formula; symmetry; method; result
Nb4HfN5; I4/m, no. 87; PBEsol; "unit cell volume (Z = 2) 215.1 Å³; volume per atom 10.76 Å³"
alpha-cristobalite GeO2; -; MACE-MPA-0 (machine-learned potential); "unit cell volume 193.2 Å³; number of atoms in the cell 12"
K3Bi2As3O12; C2/c, no. 15; r2SCAN; "unit cell volume (80 atoms) 1234 Å³; volume per atom 15.43 Å³"
WMoBa2O6; Fm-3m, no. 225; r2SCAN; "unit cell volume 541.9 Å³; number of formula units Z 4"
Y3Ag2Al; P4/mmm; PBEsol; "unit cell volume 137.6 Å³; number of formula units Z 1"
CuCrCl3; R-3c; PBE; "unit cell volume (hexagonal axes) 615.9 Å³; number of atoms in the cell 30; volume per atom 20.53 Å³"
ZrS2; R-3m, no. 166; optB86b-vdW; unit cell volume (hexagonal axes, 18 atoms) 408.9 Å³
CoWO3(SeO4); P21; r2SCAN+U+rVV10; "unit cell volume 272.2 Å³; number of formula units Z 2"
CuLiRbAs; P21/m, no. 11; PET-MAD-S 1.6 (machine-learned potential); "unit cell volume 202.8 Å³; number of formula units Z 2"
ZrHfBr8; P2, no. 3; PBE+D3(BJ); "unit cell volume 321.9 Å³; number of formula units Z 1"
Ru2ZrGe2; I4/mmm, no. 139; PET-OMAD-S (machine-learned potential); unit cell volume (Z = 2) 162.9 Å³
V2Ba3O8; R-3m, no. 166; revTPSS; unit cell volume (hexagonal axes, 39 atoms) 617.4 Å³
CdCuAgSiS4; I-4, no. 82; PET-MAD-S 1.6+D3(BJ) (machine-learned potential); "unit cell volume 323.6 Å³; number of formula units Z 2"
TaNbSe2Cl2; Pmn21; optB86b-vdW; "unit cell volume 249.6 Å³; number of formula units Z 2"
ordered Hf0.5Ti0.5N; P-6m2, no. 187; MACE-MPA-0 (machine-learned potential); "unit cell volume 42.46 Å³; number of atoms in the cell 4"
cubic CsSnCl3; Pm-3m; vdW-DF-cx; "unit cell volume 173.9 Å³; number of atoms in the cell 5"
Zr2Hf14C9; P3m1, no. 156; r2SCAN; "unit cell volume 394.0 Å³; number of atoms in the cell 25"
ScCoCa3O6; R-3c, no. 167; r2SCAN+U; "unit cell volume (hexagonal axes) 761.6 Å³; number of atoms in the cell 66"
SnCdMg; F-43m, no. 216; r2SCAN; unit cell volume (12 atoms) 302.4 Å³
Y3C; R-3c, no. 167; PET-OMAD-S (machine-learned potential); "unit cell volume (hexagonal axes) 574.9 Å³; number of formula units Z 6"
TiHg3S2F6; P-3m1, no. 164; r2SCAN+rVV10; unit cell volume (Z = 1) 219.8 Å³
InAlSb2; Pmmn; LDA; "unit cell volume (8 atoms) 195.4 Å³; volume per atom 24.42 Å³"
ScNaS2O8; P-3m1, no. 164; PBEsol; unit cell volume (Z = 1) 158.2 Å³
SnAl2MgO6; P-3m1, no. 164; r2SCAN+D3(BJ); "unit cell volume 110.4 Å³; number of formula units Z 1; volume per atom 11.04 Å³"